Calculated properties

When Zn5ScLa4 (P4/mmm, no. 123) is calculated with DFT (r2SCAN), the shear modulus is 23.1 GPa, the Young's modulus is 60.4 GPa, the Poisson ratio is 0.31, the density is 6.24 g/cm³, the hydrostatic bulk modulus is 52.5 GPa and the universal anisotropy index is 1.5.
We ran DFT (r2SCAN) on CuPd5Se8 (F-43m) and found that its shear modulus is 20.7 GPa, its Young's modulus is 57.7 GPa, its Poisson ratio is 0.39, its density is 7.03 g/cm³, its hydrostatic bulk modulus is 91.5 GPa and its universal anisotropy index is 0.20.
We ran DFT (r2SCAN) on AlRuCoFe (F-43m, no. 216) and found that its shear modulus is 100 GPa, its Young's modulus is 259 GPa, its Poisson ratio is 0.29, its density is 8.13 g/cm³, its hydrostatic bulk modulus is 206 GPa and its universal anisotropy index is 0.91.
We ran r2SCAN+rVV10 on ordered MgTe0.75S0.25 (Pmn21, no. 31) and found that its shear modulus is 14.2 GPa, its Young's modulus is 38.4 GPa, its Poisson ratio is 0.35, its density is 3.51 g/cm³, its hydrostatic bulk modulus is 43.2 GPa and its universal anisotropy index is 0.14.
We ran DFT (r2SCAN) on Ni4Ti2HfAs4 (Pm, no. 6) and found that its shear modulus is 74.6 GPa, its Young's modulus is 192 GPa, its Poisson ratio is 0.29, its density is 8.20 g/cm³, its hydrostatic bulk modulus is 150 GPa and its universal anisotropy index is 0.09.
We ran DFT (r2SCAN) on PtGeSb (P21/c) and found that its shear modulus is 72.4 GPa, its Young's modulus is 181 GPa, its Poisson ratio is 0.25, its density is 10.5 g/cm³, its hydrostatic bulk modulus is 121 GPa and its universal anisotropy index is 0.74.
When NbTa2In2S6 (R32, no. 155) is calculated with DFT (r2SCAN), the shear modulus is 25.8 GPa, the Young's modulus is 61.2 GPa, the Poisson ratio is 0.19, the density is 5.89 g/cm³, the hydrostatic bulk modulus is 18.7 GPa and the universal anisotropy index is 6.0.
When TiCo4Ga3 (I4/mmm) is calculated with DFT (r2SCAN), the shear modulus is 101 GPa and the Young's modulus is 255 GPa.